At the DFT-r2SCAN level, Cs2ThO3 (C2/m) shows a volume of the unit cell (Z = 4) of 537.1 Å³ and a volume per atom of 22.38 Å³. At the DFT-r2SCAN level, Sc2ZrWRu4 (R-3m) shows a volume of the unit cell (hexagonal axes) of 385.2 Å³ and a number of atoms in the cell of 24. At the PET-OMat-S (machine-learned potential) level, ordered Ta0.5Nb0.5Al (Fm-3m) shows a volume of the unit cell of 269.5 Å³, a number of atoms in the cell of 16 and a volume per atom of 16.84 Å³. At the DFT-HSE06 level, CoNi2CuAl4 (Pmmm) shows a volume of the unit cell (Z = 1) of 95.43 Å³. According to DFT (LDA), CaCdNi4O8 (F-43m) has a volume of the unit cell (Z = 4) of 590.4 Å³. According to SevenNet-l3i5 (machine-learned potential), GeS2O6 (P21/c) has a volume of the unit cell of 255.6 Å³ and a number of atoms in the cell of 18. According to r2SCAN+rVV10, NaLiAl2Te4 (I-4) has a volume of the unit cell of 508.6 Å³ and a number of atoms in the cell of 16. At the DFT-r2SCAN level, CsBr2F (P4/mmm) shows a volume of the unit cell (Z = 1) of 133.7 Å³. At the DFT-PBEsol level, PtCuF4 (Immm) shows a volume of the unit cell (Z = 2) of 156.3 Å³. At the BEEF-vdW level, TbPtAs (F-43m) shows a volume of the unit cell of 274.8 Å³ and a number of atoms in the cell of 12. According to DFT-r2SCAN, V3Se (I-42m) has a volume of the unit cell (Z = 8) of 436.2 Å³ and a volume per atom of 13.63 Å³. According to r2SCAN+rVV10, ZrTa2O7 (Cm) has a volume of the unit cell (Z = 6) of 845.4 Å³ and a volume per atom of 14.09 Å³. At the r2SCANh level, Sr23ThPoTe7O48 (P-1) shows a volume of the unit cell (80 atoms) of 1200 Å³. At the r2SCAN+rVV10 level, IrNiZn6 (Pmm2) shows a volume of the unit cell (Z = 1) of 104.1 Å³ and a volume per atom of 13.01 Å³. According to PET-MAD-S 1.6 (machine-learned potential), PbSiCSn (P3m1) has a volume of the unit cell (12 atoms) of 256.6 Å³. According to DFT-r2SCAN, NaSr2IO6 (P21/c) has a volume of the unit cell of 272.0 Å³, a number of formula units Z of 2 and a volume per atom of 13.60 Å³. According to DFT-r2SCAN, Hf2CuIn (P4/mmm) has a volume of the unit cell (4 atoms) of 75.69 Å³. At the DFT-r2SCAN level, AlBSb2 (R3m) shows a volume of the unit cell (hexagonal axes) of 285.9 Å³ and a number of atoms in the cell of 12. According to r2SCAN+D3(BJ)-ATM, SrCaHgF6 (Imm2) has a volume of the unit cell (18 atoms) of 260.9 Å³ and a volume per atom of 14.50 Å³. According to DFT-r2SCAN, La2MoO6 (I41/acd) has a volume of the unit cell of 1081 Å³ and a number of formula units Z of 8. According to OFR2, MoPt2 (Immm) has a volume of the unit cell of 89.71 Å³, a number of formula units Z of 2 and a volume per atom of 14.95 Å³. According to DFT-PBEsol, ordered ZnGa1.5Al1.5 (Immm) has a volume of the unit cell of 257.4 Å³ and a number of atoms in the cell of 16. At the DFT-r2SCAN level, Ag2S3 (Fdd2) shows a volume of the unit cell (Z = 8) of 944.9 Å³. According to DFT (LDA), Sb4O7 (P-1) has a volume of the unit cell (Z = 2) of 305.4 Å³ and a volume per atom of 13.88 Å³. At the DFT-PBEsol level, Sn2Ge2SSe3 (R-3m) shows a volume of the unit cell (hexagonal axes) of 553.9 Å³ and a number of formula units Z of 3. At the DFT-r2SCAN level, YRhB4 (I4/mmm) shows a volume of the unit cell (Z = 8) of 520.8 Å³ and a volume per atom of 10.85 Å³. According to DFT-PBEsol, BaTcCoAs2 (I-4m2) has a volume of the unit cell of 200.8 Å³, a number of formula units Z of 2 and a volume per atom of 20.08 Å³. At the DFT-r2SCAN level, beta-Li3N shows a volume of the unit cell of 67.48 Å³ and a number of formula units Z of 2. At the DFT-r2SCAN level, TiAuGa2 (P4/mmm) shows a volume of the unit cell (Z = 1) of 63.53 Å³. At the HSE06+D3 level, CuAs2O6 (P-1) shows a volume of the unit cell (Z = 1) of 127.2 Å³ and a volume per atom of 14.13 Å³. At the DFT-r2SCAN level, K4Ba2Sb2O (I4/mmm) shows a volume of the unit cell of 598.7 Å³ and a number of atoms in the cell of 18. According to DFT-r2SCAN, Rb4ZnGa12Sb4P6 (I-43m) has a volume of the unit cell (54 atoms) of 1289 Å³.